## aluminum antimonide (AlSb)
HSE06+D3 results
elastic stiffness coefficient c33: 92.5 GPa
elastic stiffness coefficient c44: 43.5 GPa
elastic stiffness coefficient c66: 43.5 GPa
expt.: C44 = 40.76 GPa (single crystal, 298 K)

## CaYCuZn [F-43m]
r²SCAN results
unscreened plasma energy of the conduction electrons: 4.78 eV
lowest-energy plasmon: 11.81 eV
LSPR quality factor −ε′/ε″ (λ = 633 nm): 0.46
total solar absorptance of an opaque surface: 38 %
visible transmittance T_vis at a film thickness of 10 nm: 51 %
average imaginary part of the interband relative permittivity (800–2500 nm): 24

## Tl3PaBr7 [Cm]
r²SCAN+rVV10 results
mean atomic volume: 35 Å3/atom

## BaCaMgBi2 [Cmc21]
r²SCAN+rVV10 shifted to the HSE06 gap results
theoretical absorption onset energy minus bandgap: 0.67 eV
photon energy at which the direct absorption coefficient reaches 10 μm⁻¹: 1.96 eV
direct optical absorption coefficient α at λ = 589 nm: 19 per μm
η_max of an ideal 0.5 μm thick solar cell (direct transitions only): 12.2 %